Simulation summary

Within r2SCAN+rVV10, the indium aluminum antimonide InAlSb$_{2}$ in I-42d, no. 122 (species: H2O) is found to have an energy liberated on incorporation of H$_{2}$O of 2.80 eV per molecule and a first-step H$_{2}$O uptake by mass of 7.0 %.